{"compound": "tetragonal BaY2N2", "space_group": "I4/mmm", "method": "SevenNet-l3i5 (machine-learned potential)", "unit-cell volume (10 atoms) [Å³]": 222.9}
{"compound": "orthorhombic Ga4PAs2Sb", "space_group": "Pmm2", "method": "GGA-PBEsol", "unit-cell volume [Å³]": 186.5, "number of formula units Z": 1}
{"compound": "tetragonal LiSb2", "space_group": "P4/mbm", "method": "r²SCAN", "unit-cell volume [Å³]": 144.1, "number of formula units Z": 2}
{"compound": "rhombohedral sodium hexafluorophosphate", "space_group": "R-3", "method": "r2SCAN0", "unit-cell volume (hexagonal axes) [Å³]": 304.6, "number of formula units Z": 3, "volume per atom [Å³]": 12.69}
{"compound": "tetragonal GeBiGaS4", "space_group": "I-4m2", "method": "PET-MAD-S 1.6 (machine-learned potential)", "unit-cell volume (Z = 2) [Å³]": 306.0}
{"compound": "IrCo3", "space_group": "R-3m", "method": "PET-OMat-S (machine-learned potential)", "unit-cell volume (hexagonal axes, Z = 3) [Å³]": 145.4}
{"compound": "orthorhombic MnCoPdNi", "space_group": "Pmm2", "method": "MACE-MPA-0 (machine-learned potential)", "unit-cell volume (4 atoms) [Å³]": 51.64, "volume per atom [Å³]": 12.91}
{"compound": "monoclinic HoH2O2Cl", "space_group": "P21/m", "method": "SevenNet-l3i5 (machine-learned potential)", "unit-cell volume (12 atoms) [Å³]": 145.4}